First-principles data

1. Mg11Pt4In9 (Cmmm): DFT (r2SCAN) mean Bader charge (Mg) 1.55 e, mean Bader charge (Pt) -2.19 e, mean Bader charge (In) -0.92 e
2. OsRb2I2Br4 (Fmmm): r2SCAN+rVV10 mean Bader charge (Rb) 0.85 e, mean Bader charge (Os) 0.98 e, mean Bader charge (I) -0.38 e, mean Bader charge (Br) -0.48 e